- CmH2Br (space group R-3m): r²SCAN+rVV10 mn* parallel to the (001) plane 3.6 m₀, me* along c 40 m₀
- Tl2Te2Se3 (space group C2/m): r²SCAN+rVV10 average Bader charge of Tl 0.55 e, average Bader charge of Te 0.23 e, average Bader charge of Se -0.52 e
- marcasite-type FeP2 (space group Pnnm), Fe vacancy, in the growth that favours it most: r²SCAN with HSE06 band edges (remark: further charges may be stable) formation energy for EF in the middle of the band gap 2.57 eV
- PtTeS on GeSe: HSE06 with r²SCAN's spin-orbit shift (remark: unreliable, as it has next to no gap) calculated Eg(GeSe) 1.82 eV, calculated Eg(PtTeS) 1.23 eV
- BaMg3Rh2 (space group Cmcm): r2SCAN mean atoms-in-molecules (AIM) basin volume for Ba 28.6 Å³, mean atoms-in-molecules (AIM) basin volume for Mg 9.1 Å³, mean atoms-in-molecules (AIM) basin volume for Rh 37.8 Å³
- HfS2(0001)/Sr2Ge(001) heterostructure: r²SCAN+rVV10 with HSE06 band edges valence band step from Sr2Ge to HfS2 -1.48 eV, conduction band step from Sr2Ge to HfS2 -0.413 eV
- RbLiLa2Se4 (space group Cmcm): r²SCAN+rVV10 mean atomic volume 30.0 Å3/atom
- CaNi4Ga6 (space group P-6m2): r2SCAN C11 182 GPa, C12 90.9 GPa, C13 79.3 GPa, C33 199 GPa, C44 51.5 GPa
- Na3La9Gd4Ru4I20 (space group P1): HSE06 calculated bandgap energy 0.52 eV
- Sr2RhPdSn4 (space group Amm2): r2SCAN formation energy from the elements -0.69 eV/atom
- C6H6CdN4O4 (space group P-1): HSE06 calculated direct band gap 3.62 eV, calculated Eg^SOC 3.57 eV
- BOS (space group P1): r²SCAN+rVV10 formation energy from the elements -1.50 eV/atom
- L12 TaRh3 (space group Pm-3m), -3.6% uniaxial strain along [110], other dimensions held: LDA softest optical mode frequency at q = 0 (negative if unstable) 136.8 cm^-1
- Sc3BiAs4O16 (space group P2): PBEsol formation energy from the elements -2.02 eV/atom
- half-Heusler ZrRhSb: r²SCAN+rVV10 mass per unit volume 8.48 g/cc, energy relative to competing phases -296 meV/atom, cohesion energy 6.00 eV/atom
- Pb4Ti3TeO13 (space group R3m): r2SCAN m*_DOS (electrons) 0.35 m₀, Nc at room temperature 5.1e+18 per cm³, E_CB2 − E_CB1 1.23 eV, hole effective mass mp* 1.6 m₀, valence-band density-of-states effective mass 4.6 m₀, VB effective density of states at room temperature 2.5e+20 per cm³